Calculated properties

formula & symmetry & functional & remark & magnetic moment [μB per formula unit] \\
\hline
NiPtP$_6$ & C2/m, No. 12 & DFT-r2SCAN & - & 0.00 \\
La$_{23}$TcO$_{25}$(O$_2$)$_{11}$F & Pm, No. 6 & DFT-r2SCAN & the magnetic order is undecided & 3.00 \\
Ti$_3$GeO & Pm-3m, No. 221 & optB88-vdW & doubtful; another spin order may be lower & 1.63 \\
Fe5Co2Pd2Ni & Amm2 & DFT-PBEsol & another spin order may be lower & 18.53 \\
CaYFeNbO$_6$ & P2$_1$, No. 4 & DFT-r2SCAN & - & 0.00 \\
L12 Pt3Ge & Pm-3m & DFT-PBEsol & - & 0.00 \\
GaTa$_{52}$Se$_{27}$ & I4, No. 79 & r²SCAN+D4 & - & 0.00 \\
Ni$_3$CuAlSi$_3$ & R3, No. 146 & DFT-r2SCAN & - & 0.00 \\
Cu3GaSe4 & P-4m2 & DFT-PBEsol & - & 0.00 \\
Rb$_3$NbTeS$_3$ & Pnma, No. 62 & r²SCAN+rVV10 & - & 0.00 \\
SrAuBi & P63mc & DFT-r2SCAN & - & 0.00 \\
GeSiTe3 & C2/m & r²SCAN+rVV10 & - & 0.00 \\